Computed values

Heusler LuCu2In (Fm-3m) was studied in GGA-PBE, where its cell volume equals 283.2 Å³ and its number of formula units Z equals 4.
Within MACE-MPA-0 (machine-learned potential), AuAg2Sn (P-6m2) is found to have a cell volume (Z = 1) of 80.93 Å³.
SrAs2Se3S (P1) was studied in PET-OMAD-S (machine-learned potential), where its unit cell volume (7 atoms) equals 191.5 Å³.
Zn2GaNO2 (Cmc2_1) was studied in HSE, where its conventional cell volume equals 283.0 Å³, its number of atoms in the cell equals 24 and its volume per atom equals 11.79 Å³.
Within GGA-PBEsol, Ti2HfMoC4 (C2/m) is found to have a unit cell volume (Z = 2) of 167.6 Å³.
Within PET-OMat-S (machine-learned potential), VRu (Imma) is found to have a unit cell volume of 108.5 Å³ and a number of atoms in the cell of 8.
Within PBEsol+SOC, Be5Ti (P6/mmm) is found to have a cell volume (6 atoms) of 55.68 Å³.
ordered Sc0.5Al0.5N (Pmmn) was studied in GGA-PBE, where its volume of the conventional unit cell (8 atoms) equals 80.51 Å³ and its volume per atom equals 10.06 Å³.
LiHgBr3 (C2/m) was studied in r2SCAN+D3(BJ), where its unit cell volume (Z = 4) equals 578.0 Å³.
Hf3Co2PtGe3 (Amm2) was studied in SevenNet-l3i5 (machine-learned potential), where its unit cell volume equals 284.0 Å³ and its number of formula units Z equals 2.
Within GGA-PBEsol, HfZr2TiO8 (Cmmm) is found to have a unit cell volume of 288.7 Å³ and a number of formula units Z of 2.
RhPt (R-3m) was studied in GGA-PBEsol, where its conventional cell volume (hexagonal axes) equals 85.58 Å³ and its number of formula units Z equals 3.